HfMo7 (Im-3m); r2SCAN; elastic constant (C11): 445 GPa; elastic constant (C12): 148 GPa; elastic constant (C44): 88.3 GPa
NaMnInCl4 (P2_1/m); r²SCAN+U+rVV10; mean Bader charge (Na): 0.89 e; mean Bader charge (Mn): 1.38 e; mean Bader charge (In): 0.83 e; mean Bader charge (Cl): -0.77 e
CsPtSn2 (Cmcm); r2SCAN; interband ε2 (0.5 eV): 26; interband ε2 (0.75 eV): 15; interband ε2 (1 eV): 16; interband ε2 (1.25 eV): 16; interband ε2 (1.5 eV): 14; interband ε2 (2 eV): 14
Mg5Nb3N8 (R-3m); r2SCAN; formation energy: -1.2 eV per atom
Y3Mg3PdCuAl (P-6); r2SCAN (remark: metallic, and in good metals electrons carry most of the heat); bulk over shear modulus: 2.43; longitudinal sound speed: 4.76 km/s; transverse sound speed: 2.45 km/s; mean sound speed: 2.74 km/s; Debye temperature: 290 K; minimum lattice thermal conductivity: 0.68 W/(m K)
Zr7O11N2 (P1); r2SCAN; formation energy: -3.4 eV per atom
amorphous silicon aluminum hafnium oxynitride (Al/(Si+Al+Hf) = 0.31, Hf/(Si+Al+Hf) = 0.29, N/(N+O) = 0.13); r²SCAN+rVV10 (remark: a learned potential made the glass; this method failed its lab check; its conductivities tend to be low); Allen-Feldman thermal conductivity at 300 K: 0.791 W/(m K); thermal diffusivity at 300 K: 0.364 mm²/s
ScIrGa2 (Cmcm), +1.5% uniaxial strain along [010]; HSE06; volume: 17 Å³ per atom
Cs2Pb(SO4)2 (R-3m); r²SCAN with spin–orbit coupling; r2SCAN gap with the coupling: 4.06 eV
C2H10Ce2F10N2 (C2/c); r²SCAN+rVV10; electrons per atom (filled shells, N 2p): 4.1; band centre from the valence band top (filled shells, N 2p): -5.25 eV; electrons per atom (filled shells, H 1s): 0.6; band centre from the valence band top (filled shells, H 1s): -4.65 eV; electrons per atom (filled shells, Ce 5d): 1.1; band centre from the valence band top (filled shells, Ce 5d): -2.41 eV
Cs2UIBr5 (I4mm); r²SCAN+U; mean Bader charge (Cs): 0.88 e; mean Bader charge (U): 2.20 e; mean Bader charge (I): -0.62 e; mean Bader charge (Br): -0.67 e
Cd3Zn2Te5 (R3m), +3% uniaxial strain along [11-20]; HSE06; mean transverse strain: -0.915 %
TiPd8Ge2 (C2/m); r2SCAN; volume: 15 Å³ per atom
Pd15Bi4Sb (P4/mmm); r2SCAN; interband ε2 (0.5 eV): 42; interband ε2 (0.75 eV): 22; interband ε2 (1 eV): 22; interband ε2 (1.25 eV): 19; interband ε2 (1.5 eV): 28; interband ε2 (2 eV): 34
Ca4GeSe5 (I4), (130) surface, ending in Ca4GeSe5 over Ca4GeSe5, from the bulk band edges; HSE06; surface electron affinity: 2.1 eV
Cr3Si deposited on Si(100), with H segregated at the interface; r²SCAN with HSE06 band edges (remark: this method failed its lab check); electron barrier: 0.54 eV; hole barrier: 0.58 eV
BaTb2ZnO5 (Pnma), at 300 K; r2SCAN; median free path (heat carriers): 45 nm; median speed (heat carriers): 2.6 km/s; median lifetime (heat carriers): 15 ps
Fddd TiSi2(111) on P63/m Si3N4(10-10); r²SCAN+rVV10 with HSE06 band edges (remark: this method failed a lab check: a barrier's change between two metals on one substrate); electron barrier: 3.44 eV; hole barrier: 2.35 eV
Fe8Zn (I4/mmm); r2SCAN; shear modulus: 55.4 GPa; Young's modulus: 149 GPa; Poisson ratio: 0.35; density: 7.92 g/cm³; hydrostatic bulk modulus: 163 GPa; universal anisotropy index: 3.2
Sc5Zn2Sn (I4/mcm); r2SCAN; electrons outside the atoms per formula unit: 0.31
Mg2CdZnO4 (P3m1), +2.4% biaxial strain in the (0001) plane; r2SCAN; lattice constant a: 3.405 Å; lattice constant c: 10.44 Å; density: 4.601 g/cm³; mean distance to the nearest neighbour: 1.999 Å; shortest distance from Zn to its first shell of neighbours: 1.970 Å; longest distance from Zn to its first shell of neighbours: 2.025 Å
Mg2TeSe (P3m1), at 300 K; r²SCAN+rVV10; lattice thermal conductivity within one 100 nm grain (a): 6.7 W/(m K); lattice thermal conductivity within one 100 nm grain (b): 6.7 W/(m K); lattice thermal conductivity within one 100 nm grain (c): 4.7 W/(m K)
K3PbIrO6 (R-3c); r²SCAN shifted to the HSE06 gap; calculated onset above band gap: 0.16 eV; onset of direct absorption at 10 per μm: 2.09 eV; efficiency of an ideal solar cell 0.5 μm thick by direct absorption: 22.3 %
CuNiFe4O8 (C2/m), at 600 K; r²SCAN+U; frequency below which heat is carried in 100 nm grains (50%): 93 cm-1; frequency below which heat is carried in 100 nm grains (90%): 241 cm-1